DFT results

Ni4PdN (C2/c) / r²SCAN / heat of formation 0.05 eV/atom
PdPt2CoGe2 (P-6m2) / MS1 (remark: doubtful: it includes the strain energy of another functional's geometry) / heat of formation -0.23 eV/atom
Sr3Ge2N2 (P2_1/m), n-type carriers / HSE06 with spin–orbit coupling / maximum power factor divided by relaxation time at room temperature 0.082 ×10¹⁰ W/(m K² s) / maximum power factor divided by relaxation time at 600 K 0.36 ×10¹⁰ W/(m K² s) / maximum power factor divided by relaxation time at 900 K 0.90 ×10¹⁰ W/(m K² s)
Li5NpN4 (Immm) / HSE / computed electronic band gap 1.82 eV